{"formula": "CuMg2GaS4", "sg": "I-42m", "case": "holes", "xc": "r2SCAN + SOC", "absolute Seebeck coefficient S(T = 900 K) at doping level N = 1e+18 cm⁻³ [μV/K]": 888, "absolute Seebeck coefficient S(T = 900 K) at doping level N = 1e+19 cm⁻³ [μV/K]": 689, "absolute Seebeck coefficient S(T = 900 K) at doping level N = 1e+20 cm⁻³ [μV/K]": 491, "absolute Seebeck coefficient S(T = 900 K) at doping level N = 1e+21 cm⁻³ [μV/K]": 294}
{"formula": "Y5PdGa2", "sg": "Pbam", "xc": "DFT (r2SCAN)", "CIELAB lightness": 77, "CIELAB a*": 2, "yellowness (b*)": 7, "CIELAB chroma": 7}
{"formula": "Na2FeU2(C2O4)6·4H2O", "sg": "P-1", "xc": "r2SCAN+U", "saturation magnetization [T]": 0.16}
{"formula": "Sr8NiMn2N8", "sg": "C2/m", "xc": "DFT (r2SCAN)", "mean atomic volume [Å³/atom]": 19}
{"formula": "amorphous Hf78Nb15Al7 oxide", "xc": "DFT (r2SCAN)", "remark": "a learned potential made the glass", "DC dielectric constant": 19.054}
{"formula": "MgAu2SiSe4", "sg": "I-42m", "xc": "vdW-DF-cx", "lowest zone-center optical phonon frequency (negative if imaginary) [cm⁻¹]": -31.13}
{"formula": "SrNiF6", "sg": "R-3", "xc": "DFT (PBEsol)", "shear modulus (VRH average) [GPa]": 10.60, "aggregate Young's modulus Y (VRH) [GPa]": 27.97, "elastic stiffness c11 [GPa]": 42.25, "elastic stiffness c12 [GPa]": 12.96, "elastic stiffness c13 [GPa]": 17.01}
{"formula": "TeF4", "sg": "P212121", "xc": "r2SCAN+rVV10", "vibrational contribution to the free energy at 50 K [meV atom⁻¹]": 50, "vibrational contribution to the free energy at 100 K [meV atom⁻¹]": 47, "vibrational contribution to the free energy at 200 K [meV atom⁻¹]": 32, "vibrational contribution to the free energy at 600 K [meV atom⁻¹]": -105, "vibrational contribution to the free energy at 1000 K [meV atom⁻¹]": -312}
{"formula": "La2Cu2GeAl", "sg": "P-6m2", "case": "at the lattice parameters of La2Cu2GeSn", "xc": "DFT (r2SCAN)", "average nearest-neighbour interatomic distance [angstrom]": 2.792, "mean distance d_avg of the 3 nearest atoms from the Al site [angstrom]": 2.561}
{"formula": "YRhInGa4", "sg": "P4/mmm", "xc": "DFT (r2SCAN)", "average net Bader charge per Y atom [e]": 1.51, "average net Bader charge per Rh atom [e]": -1.03, "average net Bader charge per In atom [e]": -0.39, "average net Bader charge per Ga atom [e]": -0.02}
{"formula": "LaNiBi", "sg": "F-43m", "xc": "DFT (r2SCAN)", "mean on-site interatomic force constant (IFC) for La [N/m]": 122, "mean on-site interatomic force constant (IFC) for Ni [N/m]": 37, "mean on-site interatomic force constant (IFC) for Bi [N/m]": 109}
{"formula": "Cu3Au-type Pt3Sn", "case": "(111)-plane biaxial strain: +1%", "xc": "DFT (r2SCAN)", "lowest zone-center optical phonon frequency (negative if imaginary) [cm⁻¹]": 79.67}
{"formula": "Hf4TaC5", "sg": "R-3m", "xc": "DFT (PBEsol)", "density of states N(E) averaged over approximately EF ± 0.4 eV [states/eV per atom]": 0.201}
{"formula": "Sn2GeSi2C", "sg": "Cm", "xc": "r2SCAN+D3(BJ)-ATM", "mean atomic volume [Å³/atom]": 21}
{"formula": "ZrWCr", "sg": "Imma", "xc": "DFT (r2SCAN)", "Drude plasma energy ħΩ_p [eV]": 2.77, "√⟨v_F²⟩ [×10⁵ m/s]": 3.18, "ρ·λ [×10⁻¹⁶ Ω m²]": 22.1, "minimum unscreened plasma frequency [eV]": 2.15, "ωp,max [eV]": 3.07, "ρλ product along the best axis [×10⁻¹⁶ Ω m²]": 17.0}
{"formula": "Nb12PtZn3", "sg": "Pmmm", "xc": "DFT (r2SCAN)", "4d-projected local density of states at the Fermi level per eV per niobium atom": 1.12, "5d-projected local density of states at the Fermi level per eV per platinum atom": 0.27, "3d-projected local density of states at the Fermi level per eV per zinc atom": 0.039}